## Ba<sub>2</sub>InAlO<sub>5</sub> (I4/mmm)
DFT-HSE06 results
unit cell volume (72 atoms): 1104 Å³

## ScAlO3 perovskite (Pnma)
DFT-r2SCAN results
unit-cell volume: 186.1 Å³
number of atoms in the cell: 20

## Ni<sub>2</sub>MnSb (P4/mmm)
PET-OMat-S (machine-learned potential) results
unit cell volume: 57.53 Å³
number of formula units Z: 1
volume per atom: 14.38 Å³

## HfSeTe (P3m1)
rev-vdW-DF2 results
volume of the conventional unit cell: 84.26 Å³
number of atoms in the cell: 3
volume per atom: 28.09 Å³

## Al10As8BiP (P-4)
GFN1-xTB (tight binding) results
cell volume V (20 atoms): 457.7 Å³

## K<sub>4</sub>Li<sub>3</sub>As<sub>7</sub>Te<sub>7</sub>O<sub>42</sub> (P3)
r2SCAN+rVV10 results
unit cell volume: 871.9 Å³
number of formula units Z: 1

## Nb<sub>2</sub>BeN (Cmcm)
DFT-r2SCAN results
unit cell volume: 189.6 Å³
number of formula units Z: 4

## LiAlTe<sub>2</sub> (lithium aluminum ditelluride) (I-42d)
DFT-HSE06 results
cell volume (Z = 4): 479.4 Å³
volume per atom: 29.96 Å³

## Ni3ZnB2 (C2/m)
DFT-r2SCAN results
unit cell volume (Z = 4): 220.3 Å³

## SnS<sub>2</sub> (stannic sulfide) (Ibam)
PET-OMAD-S+D3(BJ) (machine-learned potential) results
volume of the unit cell: 312.5 Å³
number of formula units Z: 4

## CdSiO3 (P21/c)
DFT-r2SCAN results
unit cell volume (Z = 12): 763.2 Å³
volume per atom: 12.72 Å³

## Ca2GeO4 (Ama2)
DFT-r2SCAN results
unit cell volume: 373.4 Å³
number of formula units Z: 4

## MoWRu<sub>4</sub>Ni<sub>4</sub> (Amm2)
MACE-MPA-0 (machine-learned potential) results
unit cell volume: 265.5 Å³
number of formula units Z: 2

## TiHfGe<sub>2</sub>Si<sub>2</sub> (F222)
DFT-PBEsol results
unit cell volume: 375.2 Å³
number of formula units Z: 4

## Hf<sub>3</sub>S<sub>4</sub>Se<sub>2</sub> (P-3m1)
rev-vdW-DF2 results
unit cell volume (Z = 1): 206.5 Å³

## CsKZrF<sub>6</sub> (P312)
DFT-r2SCAN results
volume of the conventional unit cell: 208.4 Å³
number of atoms in the cell: 9
volume per atom: 23.16 Å³

## PdSi<sub>2</sub> (Fm-3m)
PET-OMat-S (machine-learned potential) results
unit cell volume (12 atoms): 195.3 Å³

## defect chalcopyrite zinc aluminum selenide
DFT-r2SCAN results
conventional cell volume: 338.7 Å³
number of formula units Z: 2
volume per atom: 24.19 Å³

## C<sub>16</sub>H<sub>19</sub>NO<sub>2</sub> (C2)
r2SCAN+rVV10 results
volume of the conventional unit cell: 1333 Å³
number of atoms in the cell: 152

## PuAl2 (Fd-3m)
rMS-RPBEl results
remark: not the ground state
volume of the unit cell (Z = 8): 468.6 Å³

## Mg<sub>3</sub>NiSc<sub>4</sub> (Im-3m)
PET-OMAD-S (machine-learned potential) results
cell volume (16 atoms): 323.0 Å³

## WMo<sub>4</sub> (Fmmm)
MACE-MPA-0 (machine-learned potential) results
unit cell volume: 314.8 Å³
number of formula units Z: 4

## IrWO<sub>5</sub> (Amm2)
PET-OMat-S (machine-learned potential) results
unit-cell volume (14 atoms): 190.6 Å³

## KSrBiZrO<sub>6</sub> (F-43m)
DFT-HSE06 results
cell volume V (Z = 4): 565.6 Å³
volume per atom: 14.14 Å³